formula & space group & case & theory & remark & result \\
\hline
tetragonal SrCu₂O₂ & I4₁/amd, No. 141 & point defect V_O & r2SCAN with HSE06 band edges & further charges may be stable & transition level above valence band (+2/+1) 0.55 eV; transition level below conduction band (+2/+1) 2.64 eV; transition level above valence band (+1/0) 0.96 eV; transition level below conduction band (+1/0) 2.23 eV; transition level above valence band (0/-2) 3.14 eV; transition level below conduction band (0/-2) 0.05 eV \\
amorphous Si2N2O & - & Zr on Si's site, mean over sites & hybrid DFT (HSE06) & this method failed its lab check in oxides; a learned potential made the glass; the carrier often lies away from the defect & transition level above valence band (+1/0) 0.50 eV; transition level below conduction band (+1/0) 4.18 eV \\
Hf3O3N2 & Cmcm & interstitial Hf & hybrid DFT (HSE06) & further charges may be stable & transition level above valence band (+1/0) 3.45 eV; transition level below conduction band (+1/0) 1.13 eV \\
A-type Y2O3 & P-3m1 & interstitial O & hybrid DFT (HSE06) & further charges may be stable & transition level above valence band (+2/0) 0.02 eV; transition level below conduction band (+2/0) 5.73 eV; transition level above valence band (0/-2) 2.70 eV; transition level below conduction band (0/-2) 3.04 eV \\
Ba2InSbSe5 & Cmc21 & Cr on In's site & hybrid DFT (HSE06) & By its imaginary polar vibration the perfect crystal would distort at 0 K, and these numbers are for the undistorted form & transition level above valence band (+1/0) 0.22 eV; transition level below conduction band (+1/0) 1.26 eV; transition level above valence band (0/-1) 0.51 eV; transition level below conduction band (0/-1) 0.97 eV \\
monoclinic Cu₂CdGeTeS₃ & Cm, No. 8 & point defect Mg_Cu & r2SCAN with HSE06 band edges & - & transition level above valence band (+1/0) 1.19 eV; transition level below conduction band (+1/0) 0.01 eV \\
monoclinic BiSnBS₄ & P2₁, No. 4 & point defect Zr_Bi & DD-RSH-CAM & - & transition level above valence band (+1/0) 1.56 eV; transition level below conduction band (+1/0) 0.67 eV; transition level above valence band (0/-1) 1.79 eV; transition level below conduction band (0/-1) 0.44 eV; transition level above valence band (-1/-2) 1.97 eV; transition level below conduction band (-1/-2) 0.26 eV \\
CuAu-ordered Ga2AsP & P-4m2 & Si on Ga's site & r2SCAN with HSE06 band edges & - & transition level above valence band (+1/0) 1.86 eV; transition level below conduction band (+1/0) 0.03 eV \\